Computed values

KAg2RhCl6 (R-3, rhombohedral)
functional: r2SCAN+rVV10
electron occupation of the 3p subshell per chlorine atom: 5.5
centroid of the occupied Cl 3p PDOS (E_VBM = 0): -2.97 eV

LaRhPdSbAs (P4/nmm), -4.5% biaxial strain in the (001) plane
functional: DFT (r2SCAN)
mean in-plane stress σ_∥ (positive = tensile): -7.599 GPa